First-principles data

Ti2Fe3Sb2 (space group R3m) / DFT-r2SCAN (remark: without LO-TO splitting) / top zone-centre optical mode 267 cm^-1
Sr2ZnIrO6 (space group I4/m) / DFT-r2SCAN (remark: without LO-TO splitting) / top zone-centre optical mode 762 cm^-1
PbLa2O4 (space group Cmcm) / SevenNet-l3i5 (machine-learned potential) (remark: without LO-TO splitting) / top zone-centre optical mode 479 cm^-1
MgPt2Ga (space group P4/mmm) / DFT-HSE06 (remark: without LO-TO splitting) / top zone-centre optical mode 303 cm^-1
MoCu3 (space group Pmmn) / DFT-r2SCAN (remark: without LO-TO splitting) / top zone-centre optical mode 263 cm^-1
lutetium titanate (space group C2/m), uniaxial strain ε = +3% along [001] / DFT-r2SCAN (remark: without LO-TO splitting) / top zone-centre optical mode 846 cm^-1
CaCr(PO4)2 (space group C2/m) / r2SCAN+U (remark: has imaginary modes; without LO-TO splitting) / top zone-centre optical mode 1180 cm^-1
Cu2ZnI4 (space group I-42m) / DFT-r2SCAN (remark: without LO-TO splitting) / top zone-centre optical mode 171 cm^-1
Ga3AlP2As2 (space group R3m) / DFT-PBEsol (remark: without LO-TO splitting) / top zone-centre optical mode 433 cm^-1
BeCd3Te4 (space group Pmm2) / DFT-r2SCAN (remark: without LO-TO splitting) / top zone-centre optical mode 418 cm^-1
Zn4SnS5 (space group I4/mmm) / DFT-PBEsol (remark: without LO-TO splitting) / top zone-centre optical mode 316 cm^-1
BaSrFe2S6 (space group Fm-3m) / DFT-r2SCAN (remark: doubtful; without LO-TO splitting) / top zone-centre optical mode 322 cm^-1
gamma′-trinickel aluminide, uniaxial strain ε = -1% along [001] / EAM (force field) (remark: without LO-TO splitting) / top zone-centre optical mode 375 cm^-1
barium orthogermanate (space group Fddd) / SevenNet-l3i5 (machine-learned potential) (remark: without LO-TO splitting) / top zone-centre optical mode 673 cm^-1
Ba2AgMg (space group Amm2) / SevenNet-l3i5 (machine-learned potential) (remark: without LO-TO splitting) / top zone-centre optical mode 160 cm^-1
BaTb2NiO5 (space group Immm) / r2SCAN+U (remark: without LO-TO splitting) / top zone-centre optical mode 765 cm^-1
VPtAl2 (space group P4/mmm) / PET-OMAD-S (machine-learned potential) (remark: without LO-TO splitting) / top zone-centre optical mode 373 cm^-1
BeHg2Te2Se (space group Cm) / DFT-r2SCAN (remark: without LO-TO splitting) / top zone-centre optical mode 472 cm^-1
Sc2Se3 (space group Immm) / DFT (LDA) (remark: without LO-TO splitting) / top zone-centre optical mode 284 cm^-1
LiIrS2 (space group P-3m1) / GAM (remark: without LO-TO splitting) / top zone-centre optical mode 318 cm^-1
ZnIn2SnP4 (space group I-42m) / PET-OMat-S (machine-learned potential) (remark: without LO-TO splitting) / top zone-centre optical mode 334 cm^-1
V9Re4 (space group R-3m) / DFT-PBEsol (remark: without LO-TO splitting) / top zone-centre optical mode 439 cm^-1
ordered FrBr0.75Cl0.25 (space group Pm-3m) / r2SCAN+rVV10 (remark: without LO-TO splitting) / top zone-centre optical mode 81 cm^-1
Ta2V5 (space group I4/mmm) / DFT-HSE06 (remark: without LO-TO splitting) / top zone-centre optical mode 287 cm^-1
Nb2IrPt5 (space group I4/mmm), uniaxial strain ε = -2% along [100] / PET-OMat-S (machine-learned potential) (remark: without LO-TO splitting) / top zone-centre optical mode 178 cm^-1
NbIrCo (space group P63/mmc) / DFT-PBEsol (remark: without LO-TO splitting) / top zone-centre optical mode 254 cm^-1
CsRhSe2 (space group P-3m1) / DFT-r2SCAN (remark: without LO-TO splitting) / top zone-centre optical mode 227 cm^-1
Sc2CuAl3 (space group R-3m) / DFT-r2SCAN (remark: without LO-TO splitting) / top zone-centre optical mode 450 cm^-1
KRbLaAsSe4 (space group P2/m) / DFT-r2SCAN (remark: without LO-TO splitting) / top zone-centre optical mode 190 cm^-1
Al5PBi2Sb2 (space group R3m), +0.8% biaxial strain parallel to (0001) / DFT-PBEsol (remark: without LO-TO splitting) / top zone-centre optical mode 406 cm^-1
platinum(IV) oxide (space group P-3m1), using the NiO2 cell parameters / vdW-DF3-opt1 (remark: doubtful: it relaxed to a cell whose proportions differ from the given one's by over 8%; without LO-TO splitting) / top zone-centre optical mode 611 cm^-1; vs expt.: unstrained PtO2 (α, P-3m1): highest zone-centre phonon = 560 cm⁻¹ (Eg, highest of Raman-active modes only, Raman scattering)
Bi2OS2 (space group P4/nmm), +6.75% [001]/[100] shear strain / rVV10 (remark: without LO-TO splitting) / top zone-centre optical mode 447 cm^-1